Computed values

Formula, Symmetry, Method, Calculated min. direct gap [eV], Calculated Eg (with SOC) [eV], Calculated minimum direct band gap with spin-orbit coupling [eV]
La2Cd2SbPO2, "P4mm, tetragonal", hybrid DFT (HSE06), 1.40, 1.23, 1.23